Simulation summary

We ran r2SCAN+rVV10 on SrCuVTe3 [P21/m] and found that its magnetic moment is 0.34 μB/atom. When ZrNiRhZn [F-43m] is calculated with r2SCAN meta-GGA, the real part of the relative permittivity at 633 nm is 7.8 and the imaginary part of the dielectric constant at a wavelength of 633 nm is 11. We ran r2SCAN+rVV10 on Sr3AlAs3 [Cmce] (at 600 K) and found that its phononic part of the thermal conductivity for heat flow along the crystallographic a axis is 0.98 W/mK, its κ_ph ∥ b is 0.88 W/mK and its lattice thermal conductivity along the c axis is 1.1 W/mK. When MgHg4STe4 [I-4m2] ((001)-plane biaxial strain: +1.5%, cell clamped out of plane) is calculated with N12, the lowest zone-center optical phonon frequency (negative if imaginary) is 11.36 cm^-1. We ran r2SCAN+U shifted to the HSE06 gap on K2Co(SO4)2·6H2O Tutton's salt and found that its static index of refraction (electronic only) is 1.51, its ε_∞ is 2.28, its 589 nm refractive index is 1.52, its double refraction at long wavelengths is 0.013, its optical anisotropy Δn (589 nm) is 0.013 and its Abbe value is 80. When it is measured, the refractive index is 1.4977 (monoclinic, single crystal, at 656 nm, greatest principal value) and the size of the birefringence is 0.0197 (monoclinic Tutton's salt, single crystal, at 589 nm). When ZnMn4F10 [R-3m] is calculated with r2SCAN+U, the largest spin magnetic moment in an atom-centered sphere is 4.39 μB. We ran r2SCAN meta-GGA on Re incorporated on the Ga site (ReGa) in InGaZnO4 glass (averaged over sites) (remark: the same calculation in HSE06 failed its lab check; a learned potential made the glass) and found that its (+3/+2) thermodynamic transition level above the valence band edge is 1.06 eV, its (+2/+1) thermodynamic transition level above the valence band edge is 1.73 eV, its (+1/0) thermodynamic transition level above the valence band edge is 2.19 eV and its (+2/0) thermodynamic transition level above the valence band edge is 1.95 eV. When NH4OCN [P4/nmm] is calculated with r2SCAN+rVV10, the ΔE_hull is 50 meV/atom, the cohesive energy per atom is 4.21 eV atom⁻¹ and the calculated density is 1.45 g/cc. When it is measured, the density is 1.342 g/cm³ (tetragonal). We ran GGA-PBEsol on Ta2W5 [C2/m] (biaxial ε_∥ = +1%, (001) plane) and found that its density of electronic states g(E) within roughly 0.2 eV on either side of the Fermi level is 0.407 states/eV per atom, its energy difference ΔE with respect to the unstrained lattice is 4.795 meV/atom and its mean in-plane stress σ_∥ (positive = tensile) is 4.788 GPa. When K2CuAs [Cmcm] is calculated with r2SCAN+rVV10, the ΔE_f is -0.45 eV atom⁻¹. When Ag2ZrTeO6 [Fm-3m] is calculated with r2SCAN meta-GGA, the energy separation between the two highest valence bands is 0.00 eV. We ran DFT-LDA on Ti2MoAl5 [Pmmm] and found that its ΔE_f is -0.37 eV atom⁻¹.